* BaAgAu2In in I-4m2: r²SCAN electronic DOS at the Fermi energy 0.35 per eV per atom
* Zr8Cu3Ag in P4/mmm: r²SCAN electronic DOS at the Fermi energy 0.55 per eV per atom
* NdCu9Sn4 in I4/mcm: r²SCAN electronic DOS at the Fermi energy 0.22 per eV per atom
* AgZn2Al in Pmmm: r²SCAN electronic DOS at the Fermi energy 0.25 per eV per atom
* Hf2Co3Ru in P63/mmc: r²SCAN electronic DOS at the Fermi energy 0.70 per eV per atom
* La2IrGa8 in P4/mmm: r²SCAN electronic DOS at the Fermi energy 0.34 per eV per atom
* Rh3Ir in I4/mmm: r²SCAN electronic DOS at the Fermi energy 1.10 per eV per atom
* Sr2PdIn6 in P-3m1: r²SCAN electronic DOS at the Fermi energy 0.47 per eV per atom
* Sr3PtIn3Ge2 in P-62m: r²SCAN electronic DOS at the Fermi energy 0.34 per eV per atom
* MgPd9Sb2 in P4/mmm: r²SCAN electronic DOS at the Fermi energy 0.23 per eV per atom
* Sr3Rh2Ga in Pnma: r²SCAN electronic DOS at the Fermi energy 0.54 per eV per atom
* CaMg3Zn3 in P6_3/m: r²SCAN electronic DOS at the Fermi energy 0.42 per eV per atom
* EuNi2B2C in I4/mmm: r²SCAN electronic DOS at the Fermi energy 0.59 per eV per atom
* PdHg4 in Im-3m: r²SCAN electronic DOS at the Fermi energy 0.23 per eV per atom
* Ti2Ta3B6 in Cmmm: r²SCAN electronic DOS at the Fermi energy 0.18 per eV per atom
* MgTi3Ir4 in R-3m: r²SCAN electronic DOS at the Fermi energy 0.74 per eV per atom